When FePt3 (Cmmm, #65) is calculated with r2SCAN meta-GGA, the iron 3d density of states at the Fermi energy per eV per iron atom is 0.83 and the platinum 5d density of states at the Fermi energy per eV per platinum atom is 0.54.
When Zr2SnN (R-3m, #166) is calculated with r2SCAN meta-GGA, the zirconium 4d density of states at the Fermi energy per eV per zirconium atom is 0.66, the tin 5s density of states at the Fermi energy per eV per tin atom is 0.037, the tin 5p density of states at the Fermi energy per eV per tin atom is 0.25 and the nitrogen 2p density of states at the Fermi energy per eV per nitrogen atom is 0.068.
We ran r2SCAN meta-GGA on Sc8ZnGa2 (C2/m, #12) and found that its scandium 3d density of states at the Fermi energy per eV per scandium atom is 0.77, its zinc 3d density of states at the Fermi energy per eV per zinc atom is 0.013, its gallium 4s density of states at the Fermi energy per eV per gallium atom is 0.009 and its gallium 4p density of states at the Fermi energy per eV per gallium atom is 0.13.
We ran r2SCAN meta-GGA on Sc8P3Te3S (R-3m, #166) and found that its scandium 3d density of states at the Fermi energy per eV per scandium atom is 0.76, its phosphorus 3p density of states at the Fermi energy per eV per phosphorus atom is 0.053, its tellurium 5s density of states at the Fermi energy per eV per tellurium atom is 0.005, its tellurium 5p density of states at the Fermi energy per eV per tellurium atom is 0.083 and its sulfur 3p density of states at the Fermi energy per eV per sulfur atom is 0.031.
We ran r2SCAN meta-GGA on CaTi2N3 (Immm) and found that its calcium 3d density of states at the Fermi energy per eV per calcium atom is 0.38, its titanium 3d density of states at the Fermi energy per eV per titanium atom is 0.93 and its nitrogen 2p density of states at the Fermi energy per eV per nitrogen atom is 0.055.
We ran r2SCAN meta-GGA on BaNi2Zn3 (Cmcm, #63) and found that its barium 5d density of states at the Fermi energy per eV per barium atom is 0.93, its nickel 3d density of states at the Fermi energy per eV per nickel atom is 0.45 and its zinc 3d density of states at the Fermi energy per eV per zinc atom is 0.013.
When InSn2S3 (Immm, #71) is calculated with r2SCAN meta-GGA, the indium 5s density of states at the Fermi energy per eV per indium atom is 0.42, the indium 5p density of states at the Fermi energy per eV per indium atom is 0.082, the tin 5s density of states at the Fermi energy per eV per tin atom is 0.034, the tin 5p density of states at the Fermi energy per eV per tin atom is 0.11 and the sulfur 3p density of states at the Fermi energy per eV per sulfur atom is 0.14.
We ran r2SCAN meta-GGA on LaCoSi3 (I4mm, #107) and found that its lanthanum 5d density of states at the Fermi energy per eV per lanthanum atom is 0.22, its lanthanum 4f density of states at the Fermi energy per eV per lanthanum atom is 0.11, its cobalt 3d density of states at the Fermi energy per eV per cobalt atom is 0.54 and its silicon 3p density of states at the Fermi energy per eV per silicon atom is 0.23.
When Ca3Au9Si2 (Pnnm, #58) is calculated with r2SCAN meta-GGA, the calcium 3d density of states at the Fermi energy per eV per calcium atom is 0.33, the gold 5d density of states at the Fermi energy per eV per gold atom is 0.081 and the silicon 3p density of states at the Fermi energy per eV per silicon atom is 0.47.
We ran r2SCAN meta-GGA on LaYRh2Ge4 (Immm) and found that its lanthanum 5d density of states at the Fermi energy per eV per lanthanum atom is 0.44, its lanthanum 4f density of states at the Fermi energy per eV per lanthanum atom is 0.055, its yttrium 4d density of states at the Fermi energy per eV per yttrium atom is 0.31, its rhodium 4d density of states at the Fermi energy per eV per rhodium atom is 0.33, its germanium 4s density of states at the Fermi energy per eV per germanium atom is 0.021 and its germanium 4p density of states at the Fermi energy per eV per germanium atom is 0.22.
When Ba2SnBr (C2/m, #12) is calculated with r²SCAN+rVV10, the barium 5d density of states at the Fermi energy per eV per barium atom is 0.11, the tin 5s density of states at the Fermi energy per eV per tin atom is 0.001, the tin 5p density of states at the Fermi energy per eV per tin atom is 0.072 and the bromine 4p density of states at the Fermi energy per eV per bromine atom is 0.002.
When ScPd4Sb (C2/m, #12) is calculated with r2SCAN meta-GGA, the scandium 3d density of states at the Fermi energy per eV per scandium atom is 0.55, the palladium 4d density of states at the Fermi energy per eV per palladium atom is 0.19, the antimony 5s density of states at the Fermi energy per eV per antimony atom is 0.048 and the antimony 5p density of states at the Fermi energy per eV per antimony atom is 0.40.